Calculated properties

Ca₅O₆V [C2/m], uniaxial strain ε = +2% along [010] by DFT (r2SCAN) (remark: not the ground state) → minimum optical phonon frequency ω_min at the Γ point (imaginary modes negative) 183.8 1/cm
HfZrO4 [Cmmm], (110) surface, ending in O over Hf and, on the other side, ending in O over Zr by DFT (r2SCAN) → mean specific surface energy 1.41 J m⁻², mean tensile surface stress τ (in-plane average) 0.7 N/m
HP-potassium triborate, mobile electrons by HSE06 + spin-orbit coupling → thermoelectric power (TEP) at 300 K with doping of 1e+18 per cubic centimetre -438 uV/K, thermoelectric power (TEP) at 300 K with doping of 1e+19 per cubic centimetre -245 uV/K, thermoelectric power (TEP) at 300 K with doping of 1e+20 per cubic centimetre -86 uV/K, thermoelectric power (TEP) at 300 K with doping of 1e+21 per cubic centimetre -19 uV/K
Mo₀.₅W₀.₅S₂/WSi₂N₄ vdW heterojunction by r2SCAN+rVV10 with HSE06 band edges (remark: this method failed a lab check: barrier for holes) → valence-band offset (WSi₂N₄ minus Mo₀.₅W₀.₅S₂) 0.372 eV
Cl₈FeMg₃ [C2/m] by hybrid DFT (HSE06) → calculated electronic band gap of a single layer 3.91 eV
CaGa2O4 [Pna21], Cl on O's site, site 4a at 0.09 0.13 0.52, in the growth that favours it most by r2SCAN with HSE06 band edges → E_form at the VBM (q = +1) -1.99 eV, E_form at the VBM (q = -1) 7.07 eV
RhTa₃W₂ [P4/mmm] by DFT (r2SCAN) → ωp 4.46 eV, rms Fermi velocity ⟨v_F²⟩^(1/2) 4.10 ×10⁵ m/s, product of electrical resistivity ρ and carrier mean free path λ 11.6 ×10⁻¹⁶ Ω m², plasma frequency along the direction where it is lowest 3.72 eV, maximum plasma frequency 4.79 eV, best-axis ρλ 10.2 ×10⁻¹⁶ Ω m²
AlBaIrO₆ [P312], neutral native Ba interstitial, supercell of 54 atoms by DFT (r2SCAN) → maximum displacement of a host atom from its unrelaxed position 0.556 angstrom